Simulation summary

## LaSe4Sr2Y (P2/m)
r2SCAN+rVV10 results
distance to the convex hull: 47 meV per atom
energy of cohesion: 5.14 eV/atom
N(EF): 0.40 per eV per atom
Sommerfeld constant without mass enhancement: 7.60 mJ/(mol K²)
ρ_calc: 5.38 g/cc

## InGa2Al2As5 (I-4m2)
PET-OMAD-S (machine-learned potential) results
lowest optical phonon frequency at Γ (imaginary shown as negative): 47.39 cm^-1
average linear thermal expansion coefficient at 300 K: 3.665 ppm/°C
macroscopic Grüneisen parameter at 300 K: 0.431
heat capacity Cp at 300 K: 230.2 J/(mol K)
entropy at 298.15 K: 337.7 J/(mol K)